Computed values

monoclinic scandium(III) telluride (Sc$_2$Te$_3$) (space group No. 11) was studied in r2SCAN+rVV10, where its cell volume V equals 299.5 Å³ and its number of formula units Z equals 2.
Within DFT (r2SCAN), monoclinic Zn$_2$SiS$_2$ (space group No. 8) is found to have a cell volume V (Z = 16) of 1579 Å³ and a volume per atom of 19.74 Å³.
Within rSCAN, rhombohedral K$_4$BeAsP (space group No. 160) is found to have a cell volume V (hexagonal axes) of 693.0 Å³, a number of atoms in the cell of 21 and a volume per atom of 33.00 Å³.
MgCdSSe (space group P3m1) was studied in DFT-PBEsol, where its cell volume V equals 101.4 Å³ and its number of atoms in the cell equals 4.
Within DFT (r2SCAN), orthorhombic K$_2$SiAsP (space group No. 46) is found to have a cell volume V (20 atoms) of 568.3 Å³.
rhombohedral Li$_2$I$_3$ (space group No. 167) was studied in SevenNet-l3i5 (machine-learned potential), where its cell volume V (hexagonal axes, Z = 6) equals 933.0 Å³.
tetragonal cesium hydride (CsH) (space group No. 140) was studied in DFT (r2SCAN), where its cell volume V equals 707.2 Å³ and its number of atoms in the cell equals 16.
ZnO (space group I4/m) was studied in vdW-DF2, where its cell volume V (16 atoms) equals 240.6 Å³.
Within DFT-PBE, trigonal AgCuCl$_2$ (space group No. 156) is found to have a cell volume V (4 atoms) of 92.84 Å³ and a volume per atom of 23.21 Å³.
cubic ordered Si$_{0.125}$Ge$_{0.875}$ (space group No. 215) was studied in PET-OMat-S (machine-learned potential), where its cell volume V equals 187.3 Å³ and its number of atoms in the cell equals 8.
CoGaSn2Sb3 (space group P1) was studied in r2SCAN+rVV10, where its cell volume V equals 1863 Å³, its number of formula units Z equals 10 and its volume per atom equals 26.62 Å³.
trigonal Nb$_3$VZn$_2$C$_2$ (space group No. 156) was studied in DFT (r2SCAN), where its cell volume V equals 111.2 Å³, its number of atoms in the cell equals 8 and its volume per atom equals 13.90 Å³.
tetragonal SrCaCu$_2$O$_4$ (space group No. 139) was studied in CHGNet 0.3.0 (machine-learned potential), where its cell volume V equals 205.1 Å³ and its number of formula units Z equals 2.
cubic HfZrMoAu (space group No. 216) was studied in DFT (r2SCAN), where its cell volume V (16 atoms) equals 300.7 Å³ and its volume per atom equals 18.80 Å³.
Within DFT (r2SCAN), tetragonal ordered SrMg$_{0.5}$Zn$_{1.5}$Au$_2$ (space group No. 115) is found to have a cell volume V of 218.4 Å³, a number of atoms in the cell of 10 and a volume per atom of 21.84 Å³.
MnSO4 (space group Cmcm) was studied in SevenNet-0 (machine-learned potential), where its cell volume V (Z = 4) equals 304.5 Å³.